Simulation summary

Task: estimate the DD-RSH-CAM result for Si on Al's site in BaAlNbO5 in C2/c (remark: further charges may be stable).
Answer: ε(+1/0) − Ev 4.79 eV and Ec − ε(+1/0) 1.09 eV

Q: What does HSE06 give for Ti at the Al position (TiAl) in 4H-AlN (site 2a: 0 0 0)?
A: The ε(+1/0) − Ev is 3.64 eV, the Ec − ε(+1/0) is 1.66 eV, the ε(0/−1) − Ev is 5.11 eV and the Ec − ε(0/−1) is 0.19 eV.

Task: estimate the HSE06 result for H at an interstitial site (H_i) in LaTa3O9 in C2/m, No. 12.
Answer: ε(+1/0) − Ev 3.79 eV and Ec − ε(+1/0) 0.00 eV

Q: What does r²SCAN+rVV10 with HSE06 band edges give for interstitial H in In3AlSb4 in I-42m?
A: The ε(+1/−1) − Ev is 0.38 eV and the Ec − ε(+1/−1) is 0.45 eV.

Q: What does HSE06 give for Al on Zn's site in Zn3BeTe4 in I-42m (site 4d at 0 0.5 0.25)?
A: The ε(+1/−1) − Ev is 2.31 eV and the Ec − ε(+1/−1) is 0.47 eV.

Task: estimate the r²SCAN with HSE06 band edges result for Nb at the Ti position (NbTi) in Cu2TiSe3 in C2/m, No. 12 (remark: further charges may be stable).
Answer: ε(+1/0) − Ev 0.52 eV and Ec − ε(+1/0) 0.32 eV

Q: What does HSE06 give for N at the Se position (NSe) in ordered ZnTe0.5Se0.5 in P-4m2, No. 115?
A: The ε(0/−1) − Ev is 0.07 eV and the Ec − ε(0/−1) is 1.91 eV.

Task: estimate the r²SCAN with HSE06 band edges result for C at the As position (CAs) in Cd2Si2AsP3 in C2, No. 5.
Answer: ε(0/−1) − Ev 0.03 eV and Ec − ε(0/−1) 1.88 eV

Task: estimate the r²SCAN with HSE06 band edges result for H at an interstitial site (H_i) in ScInO3 in R-3, No. 148.
Answer: ε(+1/−1) − Ev 4.04 eV and Ec − ε(+1/−1) 0.84 eV

Q: What does DD-RSH-CAM give for O vacancy in Sr3Ga2O6 in I4/mmm (site 8g at 0 0.5 0.08) (remark: further charges may be stable)?
A: The ε(+2/+1) − Ev is 3.71 eV, the Ec − ε(+2/+1) is 0.62 eV, the ε(+1/0) − Ev is 3.83 eV and the Ec − ε(+1/0) is 0.50 eV.

Q: What does PBE0 give for the C-Mg pair (CN–MgSi) in beta-Si3N4 (remark: C_N–Mg_Si(+3) can rearrange into a lower defect; C_N–Mg_Si can rearrange into a lower defect)?
A: The ε(+3/+2) − Ev is 0.43 eV.

Task: estimate the HSE06 result for Li at the Zn position (LiZn) in ZnSnSbAs in Cc, No. 9.
Answer: ε(0/−1) − Ev 0.01 eV and Ec − ε(0/−1) 0.50 eV

Task: estimate the HSE06 result for B at the In position (BIn) in bixbyite In2O3 (24d site (0.28, 0, 0.25)) (remark: further charges may be stable).
Answer: ε(+2/0) − Ev 1.13 eV and Ec − ε(+2/0) 1.46 eV

Q: What does HSE06 give for Sm replacing Ag in delafossite silver aluminate in R-3m (remark: further charges may be stable; 4f levels left out)?
A: The ε(+2/+1) − Ev is 2.03 eV, the Ec − ε(+2/+1) is 0.78 eV, the ε(+1/0) − Ev is 2.59 eV and the Ec − ε(+1/0) is 0.21 eV.

Task: estimate the r²SCAN with HSE06 band edges result for Al at the Ge position (AlGe) in chalcopyrite MgGeAs2.
Answer: ε(0/−1) − Ev 0.03 eV and Ec − ε(0/−1) 1.48 eV

Q: What does HSE06 give for the Ca self-interstitial (Ca_i) in Ca3N2 in R-3c, No. 167 (remark: further charges may be stable)?
A: The ε(+2/+1) − Ev is 1.64 eV, the Ec − ε(+2/+1) is 0.07 eV, the ε(+1/0) − Ev is 1.70 eV and the Ec − ε(+1/0) is 0.02 eV.

Q: What does HSE06 give for the F-Zr pair (FO–ZrHf) in ferroelectric orthorhombic HfO2 (remark: some electrons of F_O–Zr_Hf(-3) may be the host's own)?
A: The ε(0/−3) − Ev is 5.37 eV and the Ec − ε(0/−3) is 0.71 eV.

Task: estimate the HSE06 result for Cr at the Te position (CrTe) in YAlTeO6 in P-31c, No. 163 (remark: further charges may be stable).
Answer: ε(+1/0) − Ev 1.34 eV, Ec − ε(+1/0) 4.29 eV, ε(0/−1) − Ev 1.68 eV, Ec − ε(0/−1) 3.95 eV, ε(−1/−2) − Ev 2.65 eV and Ec − ε(−1/−2) 2.99 eV

Q: What does r²SCAN with HSE06 band edges give for Sr on the Nd site (SrNd) in double perovskite Sr2NdTaO6 (remark: 4f levels left out)?
A: The ε(0/−1) − Ev is 1.07 eV and the Ec − ε(0/−1) is 4.20 eV.